Simulation summary

YNbPd2Sn2 (Pmn21), electrons
functional: HSE06 + spin-orbit coupling
peak relaxation-time-normalized power factor at room temperature: 9.2 ×10¹⁰ W/(m K² s)
peak relaxation-time-normalized power factor at 600 K: 25 ×10¹⁰ W/(m K² s)
peak relaxation-time-normalized power factor at 900 K: 40 ×10¹⁰ W/(m K² s)

orthorhombic ordered In1.5Al0.5P (No. 72)
functional: PBEsol
lowest optical-branch frequency at the BZ center (negative for an imaginary mode): 19.75 cm⁻¹

CaV2O4 (Fddd)
functional: r2SCAN+U
remark: without LO-TO splitting
highest phonon wavenumber at q = 0 (without LO–TO splitting): 668 cm⁻¹

monoclinic Ag5Ba2GdSe6 (No. 12)
functional: r2SCAN+rVV10
magnetization M: 0.00 μB per atom